Computed values

* V3Ru5CuGe [Cm]: r2SCAN, harmonic S_vib(298 K, r2SCAN) 285 J/(mol K), highest Γ-point phonon frequency without LO-TO splitting (r2SCAN) 292 cm-1, largest imaginary phonon frequency (r2SCAN, given as negative, 0 if none) 0 cm-1, min ω_opt(Γ) (r2SCAN, < 0 if imaginary) 127 cm-1, mean vibrational frequency from the r²SCAN functional 196 cm-1, r2SCAN ZPE 36.5 meV per atom
* rock-salt HfC [Fm-3m]: r2SCAN, harmonic S_vib(298 K, r2SCAN) 39.8 J/(mol K), highest Γ-point phonon frequency without LO-TO splitting (r2SCAN) 421 cm-1, largest imaginary phonon frequency (r2SCAN, given as negative, 0 if none) 0 cm-1, min ω_opt(Γ) (r2SCAN, < 0 if imaginary) 421 cm-1, mean vibrational frequency from the r²SCAN functional 362 cm-1, r2SCAN ZPE 67.3 meV per atom; vs experiment: standard entropy = 41.21 J/(mol K) (298 K)
* hexagonal BaSn3 [P63/mmc, no. 194]: r2SCAN, harmonic S_vib(298 K, r2SCAN) 200.8 J/(mol K), highest Γ-point phonon frequency without LO-TO splitting (r2SCAN) 132 cm-1, largest imaginary phonon frequency (r2SCAN, given as negative, 0 if none) 0 cm-1, min ω_opt(Γ) (r2SCAN, < 0 if imaginary) 46 cm-1, mean vibrational frequency from the r²SCAN functional 81 cm-1, r2SCAN ZPE 15.1 meV per atom; vs experiment: standard entropy = 188 J/(mol K) (298 K)
* perovskite LaNiO3 [R-3c, no. 167]: r2SCAN, harmonic S_vib(298 K, r2SCAN) 109.0 J/(mol K), highest Γ-point phonon frequency without LO-TO splitting (r2SCAN) 564 cm-1, largest imaginary phonon frequency (r2SCAN, given as negative, 0 if none) 0 cm-1, min ω_opt(Γ) (r2SCAN, < 0 if imaginary) 43 cm-1, mean vibrational frequency from the r²SCAN functional 298 cm-1, r2SCAN ZPE 55.5 meV per atom
* UNi4P2 [P42/mnm]: r2SCAN, harmonic S_vib(298 K, r2SCAN) 205.1 J/(mol K), highest Γ-point phonon frequency without LO-TO splitting (r2SCAN) 354 cm-1, largest imaginary phonon frequency (r2SCAN, given as negative, 0 if none) 0 cm-1, min ω_opt(Γ) (r2SCAN, < 0 if imaginary) 89 cm-1, mean vibrational frequency from the r²SCAN functional 203 cm-1, r2SCAN ZPE 37.7 meV per atom
* TaVB3 [Cmcm]: r2SCAN, harmonic S_vib(298 K, r2SCAN) 68.0 J/(mol K), highest Γ-point phonon frequency without LO-TO splitting (r2SCAN) 846 cm-1, largest imaginary phonon frequency (r2SCAN, given as negative, 0 if none) 0 cm-1, min ω_opt(Γ) (r2SCAN, < 0 if imaginary) 134 cm-1, mean vibrational frequency from the r²SCAN functional 470 cm-1, r2SCAN ZPE 87.5 meV per atom
* orthorhombic Mn5Ga3 [Cmmm, no. 65]: r2SCAN, harmonic S_vib(298 K, r2SCAN) 252.8 J/(mol K), highest Γ-point phonon frequency without LO-TO splitting (r2SCAN) 253 cm-1, largest imaginary phonon frequency (r2SCAN, given as negative, 0 if none) 0 cm-1, min ω_opt(Γ) (r2SCAN, < 0 if imaginary) 95 cm-1, mean vibrational frequency from the r²SCAN functional 172 cm-1, r2SCAN ZPE 31.9 meV per atom
* tetragonal Lu2Ta3N4 [I4/mmm, no. 139]: r2SCAN, harmonic S_vib(298 K, r2SCAN) 223.2 J/(mol K), highest Γ-point phonon frequency without LO-TO splitting (r2SCAN) 661 cm-1, largest imaginary phonon frequency (r2SCAN, given as negative, 0 if none) 0 cm-1, min ω_opt(Γ) (r2SCAN, < 0 if imaginary) 65 cm-1, mean vibrational frequency from the r²SCAN functional 300 cm-1, r2SCAN ZPE 55.9 meV per atom
* Ba2Rh12Sb7 [P-6]: r2SCAN, harmonic S_vib(298 K, r2SCAN) 817 J/(mol K), highest Γ-point phonon frequency without LO-TO splitting (r2SCAN) 241 cm-1, largest imaginary phonon frequency (r2SCAN, given as negative, 0 if none) 0 cm-1, min ω_opt(Γ) (r2SCAN, < 0 if imaginary) 35 cm-1, mean vibrational frequency from the r²SCAN functional 136 cm-1, r2SCAN ZPE 25.2 meV per atom
* Hf4CdC3 [P63/mmc]: r2SCAN, harmonic S_vib(298 K, r2SCAN) 204.8 J/(mol K), highest Γ-point phonon frequency without LO-TO splitting (r2SCAN) 650 cm-1, largest imaginary phonon frequency (r2SCAN, given as negative, 0 if none) 0 cm-1, min ω_opt(Γ) (r2SCAN, < 0 if imaginary) 26 cm-1, mean vibrational frequency from the r²SCAN functional 301 cm-1, r2SCAN ZPE 56.1 meV per atom
* Hf5Si4 [P41212]: r2SCAN, harmonic S_vib(298 K, r2SCAN) 264.6 J/(mol K), highest Γ-point phonon frequency without LO-TO splitting (r2SCAN) 414 cm-1, largest imaginary phonon frequency (r2SCAN, given as negative, 0 if none) 0 cm-1, min ω_opt(Γ) (r2SCAN, < 0 if imaginary) 64 cm-1, mean vibrational frequency from the r²SCAN functional 214 cm-1, r2SCAN ZPE 39.8 meV per atom
* VO2(B) (VO2) [C2/m]: r2SCAN, harmonic S_vib(298 K, r2SCAN) 50.4 J/(mol K), highest Γ-point phonon frequency without LO-TO splitting (r2SCAN) 869 cm-1, largest imaginary phonon frequency (r2SCAN, given as negative, 0 if none) 0 cm-1, min ω_opt(Γ) (r2SCAN, < 0 if imaginary) 131 cm-1, mean vibrational frequency from the r²SCAN functional 376 cm-1, r2SCAN ZPE 70.0 meV per atom; vs experiment: VO2 (II): standard entropy = 51.57 J/(mol K) (298 K); VO2 (low-temperature phase, P21/c): highest zone-centre phonon = 710 cm⁻¹ (infrared-active, E perpendicular to a_m, infrared spectroscopy)
* orthorhombic VAlB [Cmcm, no. 63]: r2SCAN, harmonic S_vib(298 K, r2SCAN) 45.3 J/(mol K), highest Γ-point phonon frequency without LO-TO splitting (r2SCAN) 850 cm-1, largest imaginary phonon frequency (r2SCAN, given as negative, 0 if none) 0 cm-1, min ω_opt(Γ) (r2SCAN, < 0 if imaginary) 242 cm-1, mean vibrational frequency from the r²SCAN functional 401 cm-1, r2SCAN ZPE 74.6 meV per atom
* tetragonal SrNiSi3 [I4mm, no. 107]: r2SCAN, harmonic S_vib(298 K, r2SCAN) 133.0 J/(mol K), highest Γ-point phonon frequency without LO-TO splitting (r2SCAN) 352 cm-1, largest imaginary phonon frequency (r2SCAN, given as negative, 0 if none) 0 cm-1, min ω_opt(Γ) (r2SCAN, < 0 if imaginary) 149 cm-1, mean vibrational frequency from the r²SCAN functional 220 cm-1, r2SCAN ZPE 40.9 meV per atom